Gd3CuGeS7 in P6_3, hexagonal by r2SCAN shifted to the HSE06 gap → photon energy hν at the 1 per micron onset of direct absorption 3.10 eV, theoretical absorption edge offset above Eg 0.39 eV, photon energy hν at the 10 per micron onset of direct absorption 3.32 eV, α_direct at λ = 589 nm 0.00 per μm, theoretical maximum power conversion efficiency of a 0.5 μm thick solar cell from direct absorption 3.3 %
Dy4Co3Ga16 in P4/mmm, tetragonal by r²SCAN → ratio of absorption cross-section to particle volume for a small sphere suspended in water at wavelengths of 400 to 700 nm 9.5 μm²/μm³, ratio of absorption cross-section to particle volume for a small sphere suspended in water at wavelengths of 700 to 1350 nm 3.3 μm²/μm³
Hf3B4 in Immm, orthorhombic by HSE06 → lowest zone-centre optic mode frequency (negative when imaginary) 151.4 cm^-1
C8H12N12 in P2_1/c, monoclinic by r2SCAN+rVV10 → ratio of bulk modulus to shear modulus 2.46, longitudinal sound velocity 3.87 km/s, vt 1.98 km/s, Debye velocity 2.22 km/s, Debye temperature 313 K, κL,min 0.97 W/(m·K)
PbBrF(001)/InP(100) interface by r2SCAN+rVV10 → ideal work of separation (W_sep) 0.491 J m⁻², d_min (film–substrate) 3.00 Å, interface dipole (ID) -0.0218 eV
Cu2GaAlSe4 in I-42m, tetragonal, 600 K by r²SCAN → κ_lat 3.1 W/(m·K), isotopically pure lattice thermal conductivity 3.1 W/(m·K), κL at 100 nm grain size 1.8 W/(m·K), lattice thermal diffusivity αL 1.7 mm²/s, isochoric volumetric heat capacity 1.88 MJ/(m³ K), anharmonic phonon linewidth as a percentage of phonon frequency (weighted by heat capacity) 4.4
amorphous ZrO2, Sc on Zr's site, mean over sites by r²SCAN (remark: the same calculation in HSE06 failed its lab check; a learned potential made the glass) → trap level Et − Ev (0/-1) 0.36 eV
CaCuScTe3 in C2/m, monoclinic by r2SCAN+rVV10 → magnitude of CQ(Cu) 6.31 MHz, highest ν_NQR(Cu) 3.29 MHz, EFG tensor eigenvalue Vzz for Sc 1.28 ×10²¹ V/m², quadrupole asymmetry parameter for scandium 0.01, magnitude of CQ(Sc) 6.79 MHz, highest ν_NQR(Sc) 1.45 MHz